First-principles data

crystal; symmetry; case; theory; result
zirconium phosphate sulfate (Zr₂(PO₄)₂(SO₄)); Pc, #7; -; r2SCAN; "energy above the ground-state hull 0.0 meV/atom; E_coh per atom 5.95 eV per atom; mass per unit volume 3.10 g cm⁻³"
C₅H₉CdClN₂S₃; P-1, #2; (001) facet, top layer H (out of CH₂), then H (out of CH), C (out of CH), CH (out of CH₂) and 2 H, from the bulk band edges; r²SCAN+rVV10; surface electron affinity χ 0.95 eV